{"formula": "Ni₃Pd₃Ge₂Si", "sg": "P-62m", "xc": "r2SCAN", "quadrupole coupling size (Pd) [MHz]": 40.5, "highest NQR line (Pd) [MHz]": 10.7, "field gradient Vzz (Ge) [×10²¹ V/m²]": 6.22, "field gradient's asymmetry (Ge)": 0.00, "quadrupole coupling size (Ge) [MHz]": 29.5, "highest NQR line (Ge) [MHz]": 4.91}
{"formula": "ottemannite tin sesquisulfide", "case": "As incorporated on the S sublattice, 4c site (0.02, 0.25, 0.39), most favorable growth conditions for this defect", "xc": "r2SCAN+rVV10 with HSE06 band edges", "remark": "further charges may be stable", "formation energy with Fermi level at valence band top (charge +1) [eV]": 1.46, "formation energy with Fermi level at valence band top (charge -1) [eV]": 1.30}
{"formula": "clinopyroxene MgGeO3", "sg": "C2/c", "case": "Mg vacancy, site 4e at 0 0.73 0.25", "xc": "r2SCAN with HSE06 band edges", "remark": "further charges may be stable", "zero phonon line (electron capture at charge -1) [eV]": 2.39, "relaxation energy (electron capture at charge -1) [eV]": 1.12, "mean phonon energy (electron capture at charge -1) [meV]": 69, "lower bound on the Huang Rhys factor (electron capture at charge -1)": 16.1, "classical barrier to nonradiative capture (electron capture at charge -1) [eV]": 0.36, "emission peak if radiative (electron capture at charge -1) [eV]": 1.27}
{"formula": "Sc2Ni3Rh3", "sg": "Pmmm", "xc": "r2SCAN", "energy of formation [eV per atom]": -0.51}